Computed values

CuAsOSe (P21, no. 4)
functional: r²SCAN
E_hull: 83 meV per atom
E_coh per atom: 3.59 eV atom⁻¹
calculated density: 5.20 g/cm^3

Ba2ZnO3 (C2/c)
functional: r²SCAN
E_hull: 48 meV per atom
E_coh per atom: 4.75 eV atom⁻¹
calculated density: 5.84 g/cm^3

K2UBr4Cl2 (C2/m)
functional: r2SCAN+U
E_hull: 16 meV per atom
calculated density: 3.72 g/cm^3

C16H12ClNOS (P-1, no. 2)
functional: r2SCAN+rVV10
E_hull: 241 meV per atom
E_coh per atom: 5.16 eV atom⁻¹
calculated density: 1.48 g/cm^3

Na2WMoO6 (P21/c, no. 14)
functional: r2SCAN+U
E_hull: 28 meV per atom
calculated density: 6.11 g/cm^3

CaNiF4 (C2/c, no. 15)
functional: r2SCAN+U
E_hull: 48 meV per atom
calculated density: 3.90 g/cm^3

C16H14IN3O2 (P1, no. 1)
functional: r2SCAN+rVV10
E_hull: 306 meV per atom
E_coh per atom: 4.97 eV atom⁻¹
calculated density: 1.84 g/cm^3
formation enthalpy with spin-orbit coupling: -0.039 eV atom⁻¹

Rb2NaRhBr6 (P-3m1, no. 164)
functional: r2SCAN+rVV10
E_hull: 14 meV per atom
E_coh per atom: 3.14 eV atom⁻¹
calculated density: 4.12 g/cm^3